{"formula": "Cd2Sn2SiO8", "sg": "C2/m", "xc": "MACE-MPA-0 (machine-learned potential)", "cell volume V [Å³]": 347.2, "number of atoms in the cell": 26}
{"formula": "Ge1 Si1 Sn2", "sg": "#160", "xc": "PBEsol", "cell volume V (hexagonal axes) [Å³]": 667.3, "number of formula units Z": 6, "volume per atom [Å³]": 27.80}
{"formula": "ordered AlP₀.₅Sb₀.₅", "sg": "#26", "xc": "PET-MAD-S 1.6 (machine-learned potential)", "cell volume V [Å³]": 197.6, "number of atoms in the cell": 8}
{"formula": "Au5Al3", "sg": "P4/mmm", "xc": "PET-OMat-S (machine-learned potential)", "cell volume V (8 atoms) [Å³]": 133.9}